compound	space group	method	formation enthalpy [eV per atom]
K5Pd7Sc5Te19	No. 156	r2SCAN+rVV10	-0.94
Na3Ca3ReO8	No. 166	r2SCAN	-2.42
Ag3Cl8	No. 12	r2SCAN+rVV10	-0.46
Y2Pd2In	No. 65	r2SCAN	-0.90
U2RuC2	I4/mmm	r2SCAN	-0.33
Sc3Sb2Te	No. 139	r2SCAN	-1.20
Li2PoO3	Cmme	r2SCAN+rVV10	-1.65
TlMnTiTe3	No. 11	r2SCAN+rVV10	-0.62
BaMgIn2	R-3m	r2SCAN	-0.43
orthorhombic DyCrO3	-	r2SCAN+U	-3.26
HfTiMo2N2	No. 6	r2SCAN	-0.98
CuTiTeO6	No. 15	r2SCAN+U	-1.72
Ca4As2Se	No. 227	r2SCAN+rVV10	-1.53
LiSrWF8	No. 82	r2SCAN+U	-3.27
GeTe2	Ibam	r2SCAN+rVV10	0.01
Hf4GaSi	I422	WC	-0.59
ordered Cd0.6Hg0.4S	No. 44	r2SCAN	-0.55
TiIr2Al	Fm-3m	PBEsol	-0.89
CsCrGe2Cl8	No. 147	r2SCAN+U+rVV10	-1.30
Cu3AlO6	No. 12	r2SCAN+U	-1.21
ZrPt4In	Cmcm	r2SCAN	-0.90
Ca2ZnIn2	No. 38	r2SCAN	-0.45
Cr2CoRu	No. 47	r2SCAN	0.16
Ca3La2Au4	No. 14	r2SCAN	-0.80
Hf5In2B8	Immm	r2SCAN	-0.82
C11H14Cl2O	P21	r2SCAN+rVV10	-0.15
Y3Hf3Rh9Si2	No. 189	r2SCAN	-1.03
jeppeite (K2Ti6O13)	-	r2SCAN	-3.20
NbHPo2	R3m	r2SCAN+rVV10	-0.34
Rb3HoY2Se6	No. 12	r2SCAN+rVV10	-2.04
Y8SiTe4Se3	No. 166	r2SCAN+rVV10	-1.73
ScTi2Al5	No. 139	r2SCAN	-0.46